Calculated properties

compound, space group, theory, remark, result
ScRhTe, F-43m, "a photovoltaic cell's simulation (drift-diffusion, with HSE06's gap and AMSET on r2SCAN's bands)", -, power conversion efficiency under 520 nm laser illumination 18.4 %; fill factor (FF) under a 520 nm laser 76 %; zero-bias spectral responsivity (SR) at a laser wavelength of 520 nm 418 mA/W; open-circuit voltage under 520 nm laser illumination 0.58 V
Pnma SnSe(100)/I4_1/amd NbBO4(110) stack, -, r2SCAN+rVV10, -, work of separation 0.268 J/m^2; shortest nearest-neighbour distance across the interface 2.94 Å; dipole potential step across the interface -1.29 eV
ThTi2O6, C2/m, r²SCAN, -, occupation n_2p per O atom 4.8; DOS-weighted average of E − E_VBM over occupied O 2p states -2.03 eV
GeSe, #160, r²SCAN, -, electron Fröhlich parameter αe 0.292; conduction-band polaron binding energy 6.7 meV; electron polaron effective mass 0.25 m_0; hole Fröhlich coupling constant 0.321; hole polaron stabilization energy 7.3 meV; polaron mass for holes 0.29 m_0
"glassy silicon-carbon (46 at.% Si and 54 at.% C, 2.598 g/cm3)", -, r2SCAN+rVV10, a learned potential made the glass; the glass is under strong stress, harmonic vibrational heat capacity per unit mass at 100 K 0.167 J g⁻¹ K⁻¹; harmonic vibrational heat capacity per unit mass at 150 K 0.344 J g⁻¹ K⁻¹; harmonic vibrational heat capacity per unit mass at 200 K 0.514 J g⁻¹ K⁻¹; harmonic vibrational heat capacity per unit mass at 250 K 0.658 J g⁻¹ K⁻¹; harmonic vibrational heat capacity per unit mass at 300 K 0.774 J g⁻¹ K⁻¹; harmonic vibrational heat capacity per unit mass at 400 K 0.936 J g⁻¹ K⁻¹
Ti3FeNi2, P4/mmm, r²SCAN, "metallic, and in good metals electrons carry most of the heat", K/G 3.13; longitudinal sound velocity 5.77 km s⁻¹; transverse elastic wave velocity vt 2.73 km s⁻¹; average speed of sound 3.07 km s⁻¹; Debye characteristic temperature 386 K; minimum lattice thermal conductivity κ_min 1.1 W/(m·K)
KCu2TiCl8, #2, r2SCAN+U+rVV10, -, DOS effective mass md* of the conduction band 4.3 m_0; NC (300 K) 2.3e+20 cm^-3; splitting between the lowest CB and the next like-spin CB 0.84 eV; hole effective mass mh* 5.1 m_0; valence-band density-of-states effective mass 4.7 m_0; effective density of states in the valence band at 300 K 2.5e+20 cm^-3
F-43m CdSe(110)/I-42d CuGaTe2(110) junction, -, r2SCAN+rVV10 with dielectric-dependent hybrid r2SCAN band edges, this method missed its lab check, conduction band step from CuGaTe2 to CdSe -0.75 eV